DFT results

Calculations on Sr2LaFe2O7 (space group I4/mmm) with r2SCAN+U yield an imaginary dielectric function ε2 (interband only) at 0.5 eV of 3.5, an imaginary dielectric function ε2 (interband only) at 0.75 eV of 3.0, an imaginary dielectric function ε2 (interband only) at 1 eV of 3.7, an imaginary dielectric function ε2 (interband only) at 1.25 eV of 4.0, an imaginary dielectric function ε2 (interband only) at 1.5 eV of 2.1 and an imaginary dielectric function ε2 (interband only) at 2 eV of 0.66. Calculations on Sc4CoRh3 (space group P4/mmm, tetragonal) with r2SCAN meta-GGA yield an imaginary dielectric function ε2 (interband only) at 3 eV of 9.6 and an imaginary dielectric function ε2 (interband only) at 5 eV of 13.